Simulation summary

Calculations on 2H-AgCoO2 (P63/mmc) with DFT-r2SCAN yield a calculated electronic band gap of 1.1 eV.